Simulation summary

| compound | symmetry | case | functional | Seebeck coefficient at 900 K (doping 1e+18 per cm³) [μV/K] | Seebeck coefficient at 900 K (doping 1e+19 per cm³) [μV/K] | Seebeck coefficient at 900 K (doping 1e+20 per cm³) [μV/K] | Seebeck coefficient at 900 K (doping 1e+21 per cm³) [μV/K] |
|---|---|---|---|---|---|---|---|
| Li₂IrGa | F4̄3m | holes | HSE06+SOC | -10 | -10 | -10 | -11 |